{"formula": "SnSeTe", "sg": "No. 156", "xc": "PET-OMAD-S (machine-learned potential)", "volume of the conventional unit cell [Å³]": 80.09, "number of atoms in the cell": 3}
{"formula": "Ba2Ni2SnSbGe4", "sg": "No. 38", "xc": "DFT-r2SCAN", "volume of the conventional unit cell [Å³]": 444.0, "number of atoms in the cell": 20, "volume per atom [Å³]": 22.20}
{"formula": "BaTlSn4", "sg": "No. 191", "xc": "DFT-r2SCAN", "volume of the conventional unit cell (Z = 1) [Å³]": 185.9, "volume per atom [Å³]": 30.99}
{"formula": "half-Heusler YPtSb", "xc": "DFT-PBEsol", "volume of the conventional unit cell [Å³]": 278.4, "number of formula units Z": 4}